Simulation summary

Q: What does Boltzmann equation in PET-MAD, on a structure that the potential relaxed and DFT didn't give for lithium lanthanum platinum oxide (LiLaPt2O4) [P42/mmc, #131] (temperature: 300)?
A: The off-diagonal fraction κ_OD/κ_L at 300 K (phonon Boltzmann transport, MLFF) is 3.10 %, the fraction of the scattering of heat-carrying phonons arising from four-phonon (4ph) processes at 300 K in a Boltzmann transport calculation with a machine learning interatomic potential (MLIP) is 6.9 %, the mean free path above which phonons carry half of the heat at 300 K (Boltzmann transport, machine-learned potential) is 37.9 nm, the lattice contribution to the a-axis thermal conductivity at 300 K (MLFF + BTE) is 6.45 W/m·K, the κ_ph,b (300 K, MLIP + BTE) is 6.45 W/m·K and the κ_ph ∥ c (300 K, BTE, ML potential) is 17.40 W/m·K.

Task: estimate the HSE06 with spin–orbit coupling result for electrons in bismuth niobium oxide (Bi4Nb2O11) [P-1, #2].
Answer: absolute Seebeck coefficient S(T = 600 K) at doping level N = 1e+18 cm⁻³ -686 μV K⁻¹, absolute Seebeck coefficient S(T = 600 K) at doping level N = 1e+19 cm⁻³ -487 μV K⁻¹, absolute Seebeck coefficient S(T = 600 K) at doping level N = 1e+20 cm⁻³ -289 μV K⁻¹ and absolute Seebeck coefficient S(T = 600 K) at doping level N = 1e+21 cm⁻³ -90 μV K⁻¹

Task: estimate the DD-RSH-CAM result for potassium aluminum telluride (KAlTe2) [I4/mcm, #140].
Answer: theoretical band gap energy E_g from DD-RSH-CAM 2.85 eV

Q: What does r²SCAN+rVV10 give for Na3Ce2YSe6 [C2/m]?
A: The E_hull is 3 meV per atom, the energy of cohesion is 4.68 eV atom⁻¹ and the D_calc is 4.73 g/cm^3.

Q: What does r²SCAN give for FeRuAl2 intermetallic [P4/mmm, #123]?
A: The electric field gradient V_zz at Al is -0.88 ×10²¹ V/m², the η of the EFG at Al is 0.65, the Al NQCC (absolute value) is 3.12 MHz and the highest Al NQR frequency is 0.873 MHz.

Task: estimate the r²SCAN+rVV10 result for Ca4PI5 [C2/m, #12].
Answer: ∂E_g/∂p -77.7 meV/GPa, theoretical derivative of the band gap with respect to ln V 1.84 eV, theoretical direct-gap volume deformation potential a_V 1.72 eV and modulus of hydrostatic compression 23.7 GPa

Q: What does r²SCAN with spin–orbit coupling give for MnNi4Cu intermetallic [P21/m, #11]?
A: The orbital magnetic moment of copper with spins along the b axis is 0.003 Bohr magnetons.

Q: What does r²SCAN with HSE06 band edges give for a Co dopant on a Nd site in Bi$_2$NdO$_4$I [P4/mmm, tetragonal] (under the most favorable growth conditions for the defect) (remark: further charges may be stable)?
A: The formation energy E_f of the defect with charge +2 for a Fermi level at the top of the valence band is 2.81 eV, the formation energy E_f of the defect with charge +1 for a Fermi level at the top of the valence band is 2.25 eV, the formation energy E_f of the defect with charge 0 for a Fermi level at the top of the valence band is 2.77 eV and the formation energy E_f of the defect with charge -1 for a Fermi level at the top of the valence band is 3.55 eV.

Task: estimate the r²SCAN result for K4RuN6O12 [R-3, #148].
Answer: N NQCC (absolute value) 4.06 MHz and highest N NQR frequency 3.27 MHz

Q: What does r²SCAN give for TaFeB [Pnma]?
A: The magnetic moment is 0.64 μ_B/atom.

Q: What does HSE06 give for Hf4RhIn intermetallic [P4/mmm, #123] (+2.4% biaxial strain parallel to (001), zero out-of-plane strain)?
A: The density of states N(E) averaged over approximately E_F ± 0.2 eV is 0.514 states/eV per atom, the strain energy per atom is 19.49 meV per atom and the mean in-plane stress σ_∥ (positive = tensile) is 6.173 GPa.

Task: estimate the r²SCAN result for KBrO3 [R3m, #160].
Answer: piezoelectric stress coefficient e_33 maximized over crystal orientation 0.87 C m⁻², effective d_33 along the optimum direction 44.7 pC/N, maximum shear piezoelectric response d_shear 36.9 pC/N, absolute hydrostatic piezoelectric constant d_h 32.4 pC/N, maximum longitudinal piezoelectric voltage coefficient 535 mV m/N and maximum k_t² 39.8 %

Q: What does r²SCAN give for the (110) surface of Fe3Ir [P4/mmm] (ending in 2 Fe over FeIr)?
A: The vacuum work function is 3.60 eV.

Q: What does r²SCAN give for the 193Ir Mössbauer spectrum of Ca2MnIr2 intermetallic [Immm, #71]?
A: The isomeric shift of iridium referred to Ir metal is 1.89 mm/s.

Q: What does r²SCAN give for Ti12Ga3Ge [P-6m2]?
A: The magnetic moment is 0.00 μ_B/atom.

Q: What does HSE06 give for the (10-11) surface of BaSrMn2O6 [P63/mmc] (ending in BaO2 (out of BaO3) over Sr, from the bulk band edges)?
A: The E_vac − E_VBM is 5.44 eV.

Task: estimate the diffusion Monte Carlo on cohesion (with LDA's fixed nodes) result for ZrSc2O4F2 [Pbca, #61].
Answer: DMC cohesive energy 6.88 eV atom⁻¹

Q: What does r²SCAN+U give for silver iron gallium oxide (Ag2FeGaO4) [P-3m1, #164] (at T = 600 K)?
A: The frequency at which the normalised accumulated lattice thermal conductivity for 100 nm crystallites reaches 50% is 114 cm^-1 and the frequency at which the normalised accumulated lattice thermal conductivity for 100 nm crystallites reaches 90% is 279 cm^-1.

Task: estimate the r²SCAN+rVV10 result for lutetium manganese indium selenide (LuMnInSe3) [Cmcm, #63].
Answer: Mn NQCC (absolute value) 32.3 MHz, highest Mn NQR frequency 9.68 MHz, electric field gradient V_zz at In 1.76 ×10²¹ V/m², η of the EFG at In 0.48, In NQCC (absolute value) 32.8 MHz and highest In NQR frequency 5.36 MHz

Task: estimate the PBEsol result for BiLa4AsSb2 [P2/m, #10] (remark: without LO-TO splitting).
Answer: top zone-centre optical mode 152 cm^-1

Task: estimate the r²SCAN result for MgPdAuGa intermetallic [Pmmm, #47].
Answer: unscreened plasma energy of the conduction electrons 8.10 eV, smallest eigenvalue of the unscreened plasma frequency tensor 7.49 eV, lowest plasmon frequency 11.14 eV, plasmonic figure of merit −ε′/ε″ at 633 nm 1.0, percentage of solar radiation absorbed by an opaque slab 25 % and T_lum (film thickness 10 nm) 32 %

Q: What does r²SCAN give for amorphous Sb40Ge14Se46 (remark: a learned potential made the glass)?
A: The ε(0) is 20.261.

Q: What does BLYP give for lanthanum iron cobalt oxide (La2FeCoO6) [R-3, #148]?
A: The maximum local spin moment is 3.546 Bohr magnetons.

Q: What does HSE06 give for the (110) face of titanium tin oxide (Ti3Sn2O10) [Cmm2, #35] (terminated by 5 O, with Ti2Sn3 beneath, from the bulk band edges)?
A: The surface electron affinity is 5.37 eV.

Q: What does r²SCAN give for lanthanum chromium selenide (LaCr4Se8) [R-3m, #166] (at T = 600 K)?
A: The median velocity of phonons carrying heat along the worst-conducting direction is 1.3 km s⁻¹ and the median phonon lifetime (heat-carrying modes, minimum-κ direction) is 11 ps.

Q: What does Meep, on r²SCAN+rVV10 give for bismuth thorium telluride (BiThTe) [P4/nmm, #129]?
A: The 193 nm extinction ratio as a wire-grid polarizer is 18.1 dB and the transmittance of the wire-grid polariser at a wavelength of 193 nm is 33 %.

Q: What does HSE06 give for the point defect H_i in lead titanium oxide (PbTiO3) [C2/c, #15]?
A: The (−1/+1) transition level above the valence band is 3.13 eV and the (−1/+1) transition level below the conduction band is 0.72 eV.

Q: What does r²SCAN give for ScZrNiIr intermetallic [F-43m, #216] (remark: metallic, and in good metals electrons carry most of the heat)?
A: The ratio of bulk to shear moduli (K/G) is 3.26, the longitudinal sound velocity is 4.82 km s⁻¹, the transverse wave speed c_T is 2.25 km s⁻¹, the v_m is 2.53 km s⁻¹, the θ_Debye is 295 K and the amorphous limit of the lattice thermal conductivity is 0.79 W/m·K.

Q: What does r²SCAN+rVV10 give for a self-trapped hole in silver copper aluminum telluride (AgCuAl2Te4) [I-42m, #121] (remark: no self-trapped carrier was found)?
A: The energy gain upon self-trapping is 0.00 eV.

Task: estimate the r²SCAN with HSE06 band edges result for Al on Zn's site in ZnAl2O4 spinel [Fd-3m] (in the growth that favours it most).
Answer: ΔH_f (E_F = E_VBM + E_g/2) -0.85 eV

Task: estimate the r²SCAN+rVV10 with HSE06 band edges result for Se on Zn's site in CdZn3Se4 [Amm2] (site 4e at 0.5 0.25 0.25, in the growth that favours it most) (remark: further charges may be stable).
Answer: ΔH_f (E_F = E_VBM + E_g/2) 1.49 eV

Task: estimate the r²SCAN result for YPd2Pt [P4/mmm].
Answer: theoretical energy gap 0.00 eV